| Crystal | Symmetry | System | Theory | Remark | Result |
|---|---|---|---|---|---|
| sapphire (aluminium oxide) | - | complex formed by a substitutional carbon impurity at the aluminum site and a substitutional nitrogen impurity at the oxygen site | DFT-r2SCAN | the host may rearrange around C_Al(-2) | association energy (isolated defects minus complex) for C_Al^2- + N_O^- ⇌ (C_Al-N_O)^3- 0.98 eV |
| 4H-carborundum | - | complex formed by a substitutional titanium impurity at the silicon site and the carbon self-interstitial | DFT-HSE06 | - | association energy (isolated defects minus complex) for Fermi energy at the valence band edge 0.92 eV; association energy (isolated defects minus complex) for Fermi energy at mid-gap 1.46 eV; association energy (isolated defects minus complex) for Fermi energy at the conduction band edge 1.74 eV; association energy (isolated defects minus complex) for neutral pair from neutral constituents 1.46 eV |
| ferroelectric orthorhombic hafnium dioxide | - | complex formed by a substitutional lanthanum impurity at the hafnium site and a substitutional silicon impurity at the hafnium site | PBE0 | - | association energy (isolated defects minus complex) for La_Hf^- + Si_Hf^+ ⇌ (La_Hf-Si_Hf)^0 0.85 eV; association energy (isolated defects minus complex) for La_Hf^- + Si_Hf^0 ⇌ (La_Hf-Si_Hf)^- 0.72 eV |
| α-quartz germanium oxide | - | complex formed by a substitutional aluminum impurity at the germanium site and interstitial hydrogen | DFT-HSE06 | - | association energy (isolated defects minus complex) for Al_Ge^0 + H_i^+ ⇌ (Al_Ge-H_i)^+ 0.44 eV; association energy (isolated defects minus complex) for Al_Ge^- + H_i^+ ⇌ (Al_Ge-H_i)^0 1.28 eV |
| c-indium sesquioxide | - | complex formed by a substitutional magnesium impurity at the indium site and interstitial fluorine | DFT-r2SCAN | Mg_In–F_i(0) can rearrange into a lower defect; Mg_In–F_i can rearrange into a lower defect; F_i can rearrange into a lower defect | association energy (isolated defects minus complex) for Mg_In^0 + F_i^0 ⇌ (Mg_In-F_i)^0 1.38 eV |
| hafnium orthosilicate (HfSiO4) | I4_1/amd, No. 141 | complex formed by a substitutional lanthanum impurity at the hafnium site and an oxygen vacancy | DFT-r2SCAN | - | association energy (isolated defects minus complex) for La_Hf^- + V_O^2+ ⇌ (La_Hf-V_O)^+ 1.46 eV; association energy (isolated defects minus complex) for La_Hf^- + V_O^0 ⇌ (La_Hf-V_O)^- 0.69 eV; association energy (isolated defects minus complex) for La_Hf^- + V_O^- ⇌ (La_Hf-V_O)^2- 0.53 eV; association energy (isolated defects minus complex) for La_Hf^- + V_O^2- ⇌ (La_Hf-V_O)^3- -0.34 eV |
| alpha-quartz silicon dioxide | P3_221, No. 154 | complex formed by a substitutional aluminum impurity at the silicon site and a substitutional zirconium impurity at the silicon site | PBE0 | the host may rearrange around Al_Si–Zr_Si(+1) | association energy (isolated defects minus complex) for Al_Si^+ + Zr_Si^0 ⇌ (Al_Si-Zr_Si)^+ 0.17 eV |
| zinc-blende cadmium(II) telluride | F-43m, No. 216 | complex formed by a substitutional gallium impurity at the cadmium site and a substitutional sodium impurity at the cadmium site | DFT-HSE06 | - | association energy (isolated defects minus complex) for Ga_Cd^+ + Na_Cd^- ⇌ (Ga_Cd-Na_Cd)^0 0.34 eV |
| disilicon dinitride oxide (Si2N2O) | Cmc2_1, No. 36 | complex formed by a substitutional carbon impurity at the nitrogen site and a nitrogen vacancy | PBE0 | C_N–v_N can rearrange into a lower defect; v_N can rearrange into a lower defect | association energy (isolated defects minus complex) for C_N^+ + V_N^+ ⇌ (C_N-V_N)^2+ 0.58 eV; association energy (isolated defects minus complex) for C_N^- + V_N^- ⇌ (C_N-V_N)^2- -0.40 eV |
| tetragonal stannous oxide | - | complex formed by a substitutional gallium impurity at the tin site and a substitutional potassium impurity at the tin site | DFT-HSE06 | - | association energy (isolated defects minus complex) for Ga_Sn^+ + K_Sn^- ⇌ (Ga_Sn-K_Sn)^0 0.47 eV; association energy (isolated defects minus complex) for Ga_Sn^- + K_Sn^- ⇌ (Ga_Sn-K_Sn)^2- -0.07 eV |
| 2H-MoS2 | P63/mmc | Se on S's site next to a vacancy of S | DFT-HSE06 | - | association energy (isolated defects minus complex) for Fermi energy at the valence band edge 0.02 eV; association energy (isolated defects minus complex) for Fermi energy at mid-gap 0.02 eV; association energy (isolated defects minus complex) for neutral pair from neutral constituents 0.02 eV |
| hafnium zirconate (HfZrO4) | Pc, No. 7 | complex formed by a substitutional lanthanum impurity at the hafnium site and a substitutional tantalum impurity at the hafnium site, ordered alloy | DFT-HSE06 | the host may rearrange around La_Hf–Ta_Hf(+2); the host may rearrange around La_Hf(+1) | association energy (isolated defects minus complex) for La_Hf^+ + Ta_Hf^+ ⇌ (La_Hf-Ta_Hf)^2+ -0.04 eV |
| α-gallium(III) nitride | - | complex formed by a substitutional cadmium impurity at the gallium site and a substitutional silicon impurity at the gallium site | DFT-HSE06 | - | association energy (isolated defects minus complex) for Fermi energy at the valence band edge 0.25 eV; association energy (isolated defects minus complex) for Fermi energy at mid-gap 0.62 eV; association energy (isolated defects minus complex) for Fermi energy at the conduction band edge 0.62 eV; association energy (isolated defects minus complex) for neutral pair from neutral constituents 3.35 eV |
| m-zirconium oxide | - | complex formed by a substitutional aluminum impurity at the zirconium site and a substitutional nitrogen impurity at the oxygen site | DFT-r2SCAN | Al_Zr–N_O(+4) has rearranged away from the named sites | association energy (isolated defects minus complex) for Al_Zr^0 + N_O^4+ ⇌ (Al_Zr-N_O)^4+ 2.89 eV |
| beta-Ga2O3 | C2/m | Al on Ga's site next to C on O's site | DFT-HSE06 | Al_Ga–C_O(+4) has rearranged away from the named sites | association energy (isolated defects minus complex) for Al_Ga^0 + C_O^4+ ⇌ (Al_Ga-C_O)^4+ -0.18 eV |
| CuAu-I ordered InGaAs2 | P-4m2, No. 115 | complex formed by a substitutional beryllium impurity at the gallium site and a substitutional silicon impurity at the gallium site, ordered alloy | DFT-HSE06 | Be_Ga–Si_Ga(0) can rearrange into a lower defect | association energy (isolated defects minus complex) for Be_Ga^- + Si_Ga^+ ⇌ (Be_Ga-Si_Ga)^0 0.25 eV |
| beta-trisilicon tetranitride | P6_3/m, No. 176 | complex formed by a substitutional carbon impurity at the nitrogen site and a substitutional germanium impurity at the silicon site | PBE0 | - | association energy (isolated defects minus complex) for C_N^+ + Ge_Si^0 ⇌ (C_N-Ge_Si)^+ 0.30 eV; association energy (isolated defects minus complex) for C_N^0 + Ge_Si^0 ⇌ (C_N-Ge_Si)^0 0.22 eV; association energy (isolated defects minus complex) for C_N^- + Ge_Si^0 ⇌ (C_N-Ge_Si)^- 0.23 eV |
| calcium difluoride (CaF2) | Fm-3m, No. 225 | complex formed by a substitutional lanthanum impurity at the calcium site and a calcium vacancy | DFT-HSE06 | the host may rearrange around La_Ca–v_Ca(+2); a lower state of La_Ca–v_Ca(+2) may be missing; the host may rearrange around v_Ca(+1); a lower state of v_Ca(+1) may be missing | association energy (isolated defects minus complex) for La_Ca^+ + V_Ca^+ ⇌ (La_Ca-V_Ca)^2+ -0.09 eV |
| diamond (carbon) | - | complex formed by a beryllium substitutional and a nitrogen substitutional | DFT-HSE06 | - | association energy (isolated defects minus complex) for Be_C^0 + N_C^+ ⇌ (Be_C-N_C)^+ 2.44 eV; association energy (isolated defects minus complex) for Be_C^- + N_C^+ ⇌ (Be_C-N_C)^0 3.32 eV; association energy (isolated defects minus complex) for Be_C^2- + N_C^+ ⇌ (Be_C-N_C)^- 4.29 eV |
| cubic gallium(III) arsenide | - | complex formed by a substitutional oxygen impurity at the arsenic site and a substitutional silicon impurity at the arsenic site | DFT-HSE06 | the host may rearrange around O_As–Si_As(-2); the host may rearrange around O_As(-1) | association energy (isolated defects minus complex) for O_As^- + Si_As^- ⇌ (O_As-Si_As)^2- -0.11 eV |
| indium gallium zinc oxide (InGaZnO4) | P2/m, No. 10 | complex formed by a substitutional hafnium impurity at the indium site and a gallium vacancy, ordered alloy | DFT-HSE06 | Hf_In–v_Ga can rearrange into a lower defect; v_Ga can rearrange into a lower defect | association energy (isolated defects minus complex) for Fermi energy at the conduction band edge 1.11 eV |
| rock-salt magnesia | - | complex formed by a substitutional nitrogen impurity at the oxygen site and a magnesium vacancy | DFT-HSE06 | N_O–v_Mg can rearrange into a lower defect | association energy (isolated defects minus complex) for Fermi energy at mid-gap -0.52 eV; association energy (isolated defects minus complex) for Fermi energy at the conduction band edge -1.63 eV; association energy (isolated defects minus complex) for neutral pair from neutral constituents 2.23 eV |
| diamond cubic Si | Fd-3m | As on Si's site next to In on Si's site | DFT-HSE06 | - | association energy (isolated defects minus complex) for As_Si^+ + In_Si^- ⇌ (As_Si-In_Si)^0 0.81 eV |
| cubic scandium(III) oxide | Ia-3, No. 206 | complex formed by a substitutional nitrogen impurity at the oxygen site and an oxygen vacancy | DFT-HSE06 | N_O–v_O(+6) may not be converged | association energy (isolated defects minus complex) for Fermi level at the host's own trapped hole's level -1.53 eV |